Calculated properties

strontium zincate [Pnma, orthorhombic], at 4 GPa by PET-MAD-S 1.6+D3(BJ) (machine-learned potential) -> lowest ω_opt(Γ) (< 0 if imaginary) 37.33 cm^-1
MoSe₂TaTe₂ [P3m1, trigonal], (0001)-plane biaxial strain: +1.6% by rVV10 -> lowest ω_opt(Γ) (< 0 if imaginary) 18.34 cm^-1
Ca₃O₄Sr [Pm3̄m, cubic], (001)-plane biaxial strain: +3% by DFT (PBEsol) -> lowest ω_opt(Γ) (< 0 if imaginary) 106.6 cm^-1, direction-averaged optical dielectric constant 3.857, long-wavelength index of refraction (isotropic average) 1.964, Δn (n_e − n_o) 0.009
CaO₆SeSn [P312, trigonal] by hybrid DFT (HSE06) -> lowest ω_opt(Γ) (< 0 if imaginary) 138.0 cm^-1